DFT results

| crystal | space group | method | result |
|---|---|---|---|
| rubidium manganese iodide (Rb2MnI6) | Fm-3m | HSE06 | cell volume V 1488 Å³; number of atoms in the cell 36 |
| RaAc11Sb4Te8 | Pmmm | r2SCAN+rVV10 | cell volume V (Z = 1) 920.6 Å³; volume per atom 38.36 Å³ |
| Ge3S5Se | Cm | r2SCAN+rVV10 | cell volume V 367.0 Å³; number of atoms in the cell 18 |
| ZrScTi2Ni8Ga4 | I4/mmm | r²SCAN | cell volume V 418.3 Å³; number of formula units Z 2 |
| SrIr3Ga2 | P6/mmm | LDA | cell volume V 103.2 Å³; number of atoms in the cell 6; volume per atom 17.21 Å³ |
| barium gold silicide (Ba3Au4Si4) | C2/m | r²SCAN | cell volume V 537.0 Å³; number of atoms in the cell 22 |
| lanthanum titanium tantalum oxide (LaTiTaO6) | Cm | r2SCAN+rVV10 | cell volume V 247.7 Å³; number of atoms in the cell 18 |
| BaMg4Ga2Si | P4/mmm | HSE12 | cell volume V 192.2 Å³; number of atoms in the cell 8 |
| Mg2Zn3STe4 | R3m | r2SCAN+rVV10 | cell volume V (hexagonal axes) 847.6 Å³; number of atoms in the cell 30 |
| Sc4In2CN | P-3m1 | PBEsol | cell volume V 138.9 Å³; number of atoms in the cell 8; volume per atom 17.36 Å³ |
| RuSbAs | P21/c | PBEsol | cell volume V (12 atoms) 233.5 Å³ |
| ScTi2NbN4 | Cmmm | r²SCAN | cell volume V 163.5 Å³; number of atoms in the cell 16 |
| Rh6Al2B | Fm-3m | PBEsol | cell volume V (Z = 4) 470.0 Å³; volume per atom 13.06 Å³ |
| Ti5Mn7 intermetallic | P-3m1 | r²SCAN | cell volume V (12 atoms) 172.1 Å³; volume per atom 14.34 Å³ |
| BaPd intermetallic | Fm-3m | r2SCAN+rVV10 | cell volume V (8 atoms) 259.1 Å³; volume per atom 32.39 Å³ |
| strontium lead nitride (Sr2PbN) | Cmcm | rev-vdW-DF2 | cell volume V (16 atoms) 417.9 Å³; volume per atom 26.12 Å³ |
| matlockite PbFCl | - | PW91 | cell volume V (Z = 2) 124.9 Å³; volume per atom 20.82 Å³ |
| Ge2BP | I-42d | r²SCAN | cell volume V 268.6 Å³; number of atoms in the cell 16; volume per atom 16.79 Å³ |
| SnGeSi2O8 | P1 | SevenNet-l3i5 (machine-learned potential) | cell volume V (12 atoms) 223.6 Å³ |
| tantalum tungsten boride (TaWB2) | R-3m | MACE-MPA-0 (machine-learned potential) | cell volume V (hexagonal axes) 139.7 Å³; number of formula units Z 3 |
| MgZnSiO4 | Pnma | HSE06 | cell volume V (Z = 4) 293.4 Å³ |
| Hg2ZnSTe2 | I-4m2 | PET-MAD-S 1.6 (machine-learned potential) | cell volume V 358.1 Å³; number of formula units Z 2 |
| TiMnPt2 intermetallic | I4/mmm | BEEF-vdW | cell volume V 121.6 Å³; number of formula units Z 2 |
| A15 V3Au | - | LDA | cell volume V (8 atoms) 108.1 Å³; volume per atom 13.51 Å³ |
| Sn3SiO8 | Immm | PET-OMat-S (machine-learned potential) | cell volume V 274.4 Å³; number of formula units Z 2; volume per atom 11.43 Å³ |
| alpha-Ga2O3 | R-3c | PBEsol+D3(BJ) | cell volume V (hexagonal axes, Z = 6) 291.8 Å³ |
| Ba3Sr3Ge2O2 | R-3m | AM05 | cell volume V (hexagonal axes, 30 atoms) 833.0 Å³ |
| GeS2 | P42/nmc | PBE+D3(BJ) | cell volume V (6 atoms) 131.9 Å³ |
| SrIn2O4 | Pnma | optB88-vdW | cell volume V 379.7 Å³; number of atoms in the cell 28 |
| ScZn3AlO6 | R3m | LDA | cell volume V (hexagonal axes) 358.1 Å³; number of formula units Z 3 |
| scandium titanium nitride (Sc4Ti20N13) | C2/m | r²SCAN | cell volume V 918.3 Å³; number of formula units Z 2 |
| yttrium thorium arsenide (YTh3As4) | Pm-3m | r²SCAN | cell volume V (8 atoms) 213.1 Å³ |